## inverse Heusler GaCoFe2
PET-OMat-S (machine-learned potential) results
conventional cell volume: 185.2 Å³
number of atoms in the cell: 16
volume per atom: 11.58 Å³

## ZnCdO2 in Cmmm
r2SCAN meta-GGA results
cell volume: 235.0 Å³
number of formula units Z: 4

## CuLaSiTe4 in Cmm2
r2SCAN+rVV10 results
unit cell volume: 854.6 Å³
number of formula units Z: 4

## Ga2Au3 in P-3m1
DFT (PBEsol) results
unit cell volume: 91.71 Å³
number of formula units Z: 1
volume per atom: 18.34 Å³

## TaInF6 in R-3m
r2SCAN meta-GGA results
conventional cell volume (hexagonal axes): 406.1 Å³
number of formula units Z: 3

## antiperovskite Sc3BPb
r2SCAN meta-GGA results
unit cell volume: 102.7 Å³
number of atoms in the cell: 5
volume per atom: 20.53 Å³

## BaCaNiSbO6 in F-43m
PET-OMAD-S (machine-learned potential) results
unit cell volume (Z = 4): 487.2 Å³

## L12 Pd3Au in Pm-3m
MACE-MPA-0 (machine-learned potential) results
unit-cell volume: 64.25 Å³
number of formula units Z: 1
volume per atom: 16.06 Å³

## La2PbSnO6 in R-3
DFT-LDA results
unit cell volume (hexagonal axes, Z = 3): 458.0 Å³

## CuRuScMg in F-43m
BEEF-vdW results
unit cell volume (Z = 4): 260.5 Å³

## ZnCo2Hf2 in Immm
r2SCAN meta-GGA results
unit cell volume (10 atoms): 152.2 Å³

## Fe2AgSbTe4 in I-42m
SevenNet-l3i5 (machine-learned potential) results
remark: not the ground state; doubtful: it relaxed to a cell whose proportions differ from the given one's by over 8%
volume of the conventional unit cell: 447.9 Å³
number of formula units Z: 2
volume per atom: 28.00 Å³

## V2GdO4 in Pnma
HSE06 hybrid DFT results
conventional cell volume (Z = 4): 308.3 Å³
volume per atom: 11.01 Å³

## manganese aluminum in P4/mmm
PET-OMat-S (machine-learned potential) results
volume of the conventional unit cell (2 atoms): 26.59 Å³

## germanium monophosphide in R3m
r2SCAN+D3(BJ) results
conventional cell volume (hexagonal axes, 12 atoms): 259.9 Å³
volume per atom: 21.66 Å³

## iron monoboride in Pnma
DFT (PBEsol) results
volume of the unit cell (8 atoms): 61.87 Å³